Computed values

Formula, Symmetry, Theory, Result
IrCuAl4, P4/mmm, PBEsol, cell volume (6 atoms) 99.89 Å³
CaLi2, "I41/amd, #141", r²SCAN+D3(BJ), unit cell volume (12 atoms) 332.1 Å³
YRhH6, "R-3m, #166", MS0, "cell volume V (hexagonal axes, Z = 3) 197.9 Å³"
LiPd4O5, "P42/m, #84", r²SCAN, cell volume V (Z = 2) 237.6 Å³
manganese monoantimonide, "Pmma, #51", r²SCAN, unit cell volume (Z = 4) 176.4 Å³; volume per atom 22.05 Å³
Si5C3Ge2, "Imm2, #44", r²SCAN, volume of the conventional unit cell 277.7 Å³; number of atoms in the cell 20; volume per atom 13.89 Å³
SrLi4Ge3, "P4/mmm, #123", HSE06, unit cell volume 168.1 Å³; number of atoms in the cell 8
MgPt2Ga, "Fm-3m, #225", r²SCAN, unit cell volume 239.8 Å³; number of formula units Z 4